compound & space group & functional & magnetization M [Bohr magnetons per atom] \\
\hline
NaMgN & P-6m2 & r2SCAN+rVV10 & 0.0 \\